Computed values

DFT-r2SCAN run on Zr3TaNi2 (space group Fmm2) finished: electrons per atom (filled shells, Zr 4d) = 3.2, band centre from the Fermi level (filled shells, Zr 4d) = -1.77 eV, electrons per atom (filled shells, Ta 5d) = 4.0, band centre from the Fermi level (filled shells, Ta 5d) = -1.68 eV, electrons per atom (filled shells, Ni 3d) = 8.8, band centre from the Fermi level (filled shells, Ni 3d) = -2.49 eV
r²SCANh run on ordered Cd0.8Zn0.2O (space group R3m) finished: volume = 15.2 Å³ per atom
DFT-r2SCAN run on Li2CuPdF6 (lithium copper palladium fluoride) (space group P1) finished: mean electron mass = 7.80 electron masses
r²SCAN+rVV10 shifted to the HSE06 gap run on H2Cl4 (space group Cm) finished: refractive index at long wavelengths = 1.66, electronic permittivity = 2.74, refractive index at 589 nm = 1.68, birefringence at long wavelengths = 0.345, birefringence at 589 nm = 0.381, Abbe number = 33
HISS+SOC run on Al2CdSeTe3 (space group P1) finished: calculated smallest direct gap = 2.668 eV, hole mass (harmonic mean over directions) = 0.365 m_e
r²SCAN shifted to the HSE06 gap run on Cu2ScO4 (space group I41/a) finished: refractive index at long wavelengths = 2.71, electronic permittivity = 7.34, refractive index at 589 nm = 3.33, birefringence at long wavelengths = 0.541, birefringence at 589 nm = 0.930, onset of direct absorption at 1 per μm = 1.77 eV
HSE06+D3 run on Cs2Pt intermetallic (space group P63/mmc) finished: volume = 41.5 Å³ per atom
rVV10 run on CoBa2I6 (cobalt barium iodide) (space group C2/m) finished: lowest optical phonon at the zone centre (negative if imaginary) = -36.29 cm⁻¹
DFT-r2SCAN run on W2CoLa2Sr2O12 (space group R-3m) finished: calculated band gap = 0.89 eV
DFT-r2SCAN run on La3Ni2Rh2As4 (lanthanum nickel rhodium arsenide) (space group P-3m1) finished: states at the Fermi level per eV per atom of its element (La 5d) = 0.45, states at the Fermi level per eV per atom of its element (La 4f) = 0.064, states at the Fermi level per eV per atom of its element (Ni 3d) = 0.47, states at the Fermi level per eV per atom of its element (Rh 4d) = 0.57, states at the Fermi level per eV per atom of its element (As 4s) = 0.018, states at the Fermi level per eV per atom of its element (As 4p) = 0.26
HISS run on NbI5 (space group P-1), on the r2SCAN+rVV10 structure finished: calculated band gap = 1.53 eV [expt.: NbI5 (phase not stated): band gap 1.0 eV]
DFT-r2SCAN run on ScNiIn2 (space group Cmcm) finished: states at the Fermi level = 0.41 per eV per atom